With r2SCAN+rVV10, we obtain for lanthanum oxybromide (001) (P4/nmm) on top of nickel(110) (Fm-3m) (remark: an idealized interface; this method failed its lab check) an inverse interfacial capacitance density in the optical limit of -1.5 m²/F and a clamped-ion EOT penalty of -0.5 Å.

Calculations on CaY2Zn6 (P6/mmm) with r2SCAN yield a g(EF) of 0.57 per eV per atom.

Calculations on SrHf0.75Ti0.25O3/BaZrO3 on LaInO3(001) with a dielectric-dependent hybrid+SOC (remark: this method failed a lab check: barrier for electrons) yield an Ec(second layer) - Ec(first layer) of 0.396 eV.

Calculations on Ga2 La4 O9 (P21/c, no. 14) with r2SCAN with the gap of HSE06, with independent particles yield a film k at 193 nm of 0.24 and an index of refraction of the film at 193 nm of 2.55.